{"formula": "AgAuSc2O4", "sg": "Pmmn, No. 59", "xc": "r2SCAN", "net magnetic moment [μB/formula unit]": 0.00}
{"formula": "Cs12O3Te2", "sg": "Pm, No. 6", "xc": "r2SCAN", "net magnetic moment [μB/formula unit]": 0.00}
{"formula": "MgCd7Te8", "sg": "F-43m, No. 216", "xc": "r2SCAN+rVV10", "net magnetic moment [μB/formula unit]": 0.00}
{"formula": "Ti6AuBi", "sg": "Pm-3, No. 200", "xc": "r2SCAN", "net magnetic moment [μB/formula unit]": 0.00}